Simulation summary

Formula; Space group; System; Functional; Remark; Result
MnGa2; P4/mmm; double counting: fixed, kelvin: 600; r²SCAN+DMFT at 600 K with a fixed double counting, paramagnetic; -; paramagnetic DMFT band gap 0.0 eV
Mn2Ni; I41/amd; -; r²SCAN; -; "Drude plasma frequency 3.15 eV; √⟨v_F²⟩ 2.97 ×10⁵ m/s; ρ·λ 16.9 ×10⁻¹⁶ Ω m²; minimum plasma frequency 1.91 eV; plasma frequency along the direction where it is highest 3.62 eV; best-axis ρλ 12.8 ×10⁻¹⁶ Ω m²"
Ti2NiPtGa2; P-6m2; -; r²SCAN; -; electronic DOS at the Fermi energy 0.48 per eV per atom
La6N3SeS2; C2/m; -; r²SCAN; metallic, and in good metals electrons carry most of the heat; "Pugh ratio (K/G) 2.01; longitudinal elastic wave velocity (vl) 5.12 km s⁻¹; shear-wave speed cs 2.80 km s⁻¹; Debye velocity 3.12 km s⁻¹; Debye temp. 331 K; minimum lattice contribution to the thermal conductivity 0.75 W/mK"
Li2Mg2Ga; Cmcm; partner: Mg(0001), face: (1 1 1); r²SCAN; -; work of adhesion Wad on Mg(0001) (r2SCAN) 1.20 J m⁻²
Cu3Mg on amorphous ZrO2; -; -; r²SCAN with HSE06 band edges; "a learned potential made the glass; doubtful"; p-type SBH 4.321 eV
Fe2PaHfO8; I-4m2; -; r²SCAN+U; -; Pa magnetic moment 0.06 Bohr magnetons
BaSrMnWO6; F-43m; -; r²SCAN+U; -; mean combined spin moment of each Mn atom and the polarization it induces 5 Bohr magnetons
Eu2Si; Pnma; -; r²SCAN; -; "silicon electric field gradient (Vzz) 0.64 ×10²¹ V/m²; electric field gradient asymmetry η at the silicon nucleus 0.20"
Cu3Au2Al2; C2/m; -; r²SCAN; -; "interband part of Im ε(ω) at a photon energy of 3 eV 11; interband part of Im ε(ω) at a photon energy of 5 eV 6.0"
Ti2Zn3Ga; Pmm2; -; r²SCAN; -; "intensity reflection coefficient at 450 nm 39 %; intensity reflection coefficient at 550 nm 43 %; intensity reflection coefficient at 633 nm 48 %; intensity reflection coefficient at 650 nm 49 %"
Si0.5K0.29Na0.21Ox glass; -; -; r²SCAN+rVV10; a learned potential made the glass; "cv (harmonic, 100 K) 0.366 J/(g K); cv (harmonic, 150 K) 0.512 J/(g K); cv (harmonic, 200 K) 0.621 J/(g K); cv (harmonic, 250 K) 0.705 J/(g K); cv (harmonic, 300 K) 0.773 J/(g K); cv (harmonic, 400 K) 0.873 J/(g K)"